Calculated properties

crystal; space group; method; result
Ag2GeTe3; #44; PET-OMat-S (machine-learned potential); "unit cell volume (12 atoms) 387.5 Å³; volume per atom 32.29 Å³"
Zr3Ti3Si2P; #189; r²SCAN+SOC; "volume of the conventional unit cell (9 atoms) 154.5 Å³; volume per atom 17.17 Å³"
BaSbSe3; #14; r²SCAN+rVV10; "cell volume V 606.6 Å³; number of formula units Z 4; volume per atom 30.33 Å³"
SnGeBi2Se5; #160; optB86b-vdW; "unit-cell volume (hexagonal axes, Z = 3) 750.5 Å³; volume per atom 27.80 Å³"
rutile MnF2; -; vdW-DF3-opt2; "conventional cell volume 78.42 Å³; number of formula units Z 2"
Cs2NaCrI6; P-3m1; r²SCAN+rVV10; conventional cell volume (10 atoms) 405.2 Å³
Al3BN4; Pm; DFT (PBE); "conventional cell volume (Z = 1) 75.51 Å³; volume per atom 9.438 Å³"
Li4CdO3; #166; DFT (r2SCAN); "volume of the conventional unit cell (hexagonal axes) 223.4 Å³; number of formula units Z 3; volume per atom 9.310 Å³"
SnGeSi; #8; PET-OMat-S (machine-learned potential); "volume of the conventional unit cell 634.1 Å³; number of formula units Z 8; volume per atom 26.42 Å³"
rock-salt LuBi; Fm-3m; PBEsol+D3(BJ); "volume of the unit cell 220.6 Å³; number of formula units Z 4; volume per atom 27.57 Å³"
ilmenite NiTiO3; #148; DFT (r2SCAN); unit-cell volume (hexagonal axes, 30 atoms) 300.0 Å³
Ag2CdGeS3Te; #8; DFT (r2SCAN); volume of the conventional unit cell (Z = 2) 398.4 Å³